Simulation summary

| Crystal | Symmetry | System | Functional | Remark | Top optical phonon [cm⁻¹] |
|---|---|---|---|---|---|
| AuSnSb | P3m1 | - | DFT (r2SCAN) | without LO-TO splitting | 127 |
| PtAlO2 | R-3m | - | BEEF-vdW | without LO-TO splitting | 748 |
| Ca6In2O | Fm-3m | - | hybrid DFT (HSE06) | without LO-TO splitting | 285 |
| CdCl2 (cadmium(II) chloride) | P-3m1 | - | r2SCAN+D3(BJ) | without LO-TO splitting | 234 |
| AgRuTeO6 | P-31c | - | DFT (r2SCAN) | without LO-TO splitting | 653 |
| CdBeSSe | P3m1 | - | DFT (PBEsol) | without LO-TO splitting | 604 |
| HfNb2N | P4/nmm | +2% biaxial strain in the (001) plane | DFT (PBEsol) | without LO-TO splitting | 578 |
| Ba2ZnSb2 | Cmc2_1 | - | r2SCAN+rVV10 | without LO-TO splitting | 146 |
| BaSrTa2N2S4 | I4mm | - | SevenNet-0 (machine-learned potential) | without LO-TO splitting | 1063 |
| CdZn3S4 | R3m | at 3 GPa | DFT (PBEsol) | without LO-TO splitting | 360 |
| MgFeCrO4 | P4_122 | - | r2SCAN+U | without LO-TO splitting | 671 |
| HfPd6Zn | P4/mmm | under biaxial strain of +1.5% in the (001) plane | DFT (PBEsol) | without LO-TO splitting | 215 |